Mo<sub>6</sub>PtAg (space group No. 200) / DFT-PBEsol / Poisson's ratio (Hill average): 0.357 / longitudinal speed of sound in a polycrystal: 5.644 km/s / transverse speed of sound in a polycrystal: 2.658 km/s / elastic Debye temperature: 358.5 K